Calculated properties

We ran HSE on a (110) slab of zinc-blende gallium(III) antimonide (thickness t = 8.8 Å) and found that its surface electron affinity is 3.77 eV. In the lab, it shows a surface electron affinity of 4.06 eV (single crystal, (110) face, photoelectric threshold minus gap).
We ran GGA-PBE on BeCuLi (space group Imma) and found that its volume is 11.7 Å³/atom.
We ran r2SCAN+rVV10 with independent particles and HSE06's gap, at long wavelengths on LiSbS2 (space group C2/c) and found that its long-wave birefringence by independent particles is 0.478 and its long-wave refractive index by independent particles is 3.29.
We ran r2SCAN+U on CsI3V (space group P63/mmc) and found that its density is 4.62 g/cm³ and its energy above competing phases is -30 meV/atom.